Calculated properties

When rock salt lithium fluoride (+2% biaxial strain in (111), no Poisson relaxation) is calculated with PBEsol, the strain-induced change in total energy is 2.480 meV per atom and the average in-plane stress (tensile positive) is 3.468 GPa.
We ran rigid-ion Morse (force field) on Mg2ZnO3 in I4/mmm, #139 (+2.25% biaxial strain in (001), no Poisson relaxation) and found that its strain-induced change in total energy is 11.02 meV per atom and its average in-plane stress (tensile positive) is 7.786 GPa.
When Al2AsSb in R3m, #160 (sheared by +4.5% between the [1-100] and [0001] axes) is calculated with PBE, the strain-induced change in total energy is 4.817 meV per atom and the shear stress is 1.263 GPa.
When InAlP2 in P-4m2 (-3.6% uniaxial strain along [100]) is calculated with PET-OMat-S (machine-learned potential), the strain-induced change in total energy is 10.19 meV per atom and the uniaxial tensile stress (negative in compression) is -3.930 GPa.
When Ga2PAs in Cm, #8 (+1.6% strain applied along the [001] axis) is calculated with MACE-MPA-0 (machine-learned potential), the strain-induced change in total energy is 1.619 meV per atom and the uniaxial tensile stress (negative in compression) is 1.459 GPa.
When AlSb (aluminium antimonide) in F-43m, #216 (+3% (110) biaxial strain) is calculated with PBE+D3, the strain-induced change in total energy is 18.05 meV per atom and the average in-plane stress (tensile positive) is 3.136 GPa.
We ran LDA on B2NP in P-4m2, #115 (-1% strain applied along the [001] axis) and found that its strain-induced change in total energy is 1.238 meV per atom and its uniaxial tensile stress (negative in compression) is -4.653 GPa.
We ran r2SCAN+D3(BJ) on MgO in Fm-3m (-1.2% biaxial strain in the (001) plane) and found that its strain-induced change in total energy is 3.481 meV per atom and its average in-plane stress (tensile positive) is -4.922 GPa.
When zinc-blende InP in F-43m (-1% uniaxial strain along [111]) is calculated with LDA, the strain-induced change in total energy is 0.864 meV per atom and the uniaxial tensile stress (negative in compression) is -1.102 GPa.
We ran r2SCAN on ZrTe in P-6m2 (+2.4% uniaxial strain along [0001]) and found that its strain-induced change in total energy is 5.483 meV per atom and its uniaxial tensile stress (negative in compression) is 3.113 GPa.
We ran PET-MAD-S 1.6+D3(BJ) (machine-learned potential) on 2H-aluminium nitride (+2% biaxial strain in (0001), no Poisson relaxation) and found that its strain-induced change in total energy is 12.40 meV per atom and its average in-plane stress (tensile positive) is 9.215 GPa.
We ran PBEsol on Al7Te10 in R32, #155 (-1% (10-10) biaxial strain) and found that its strain-induced change in total energy is 1.068 meV per atom and its average in-plane stress (tensile positive) is -0.520 GPa.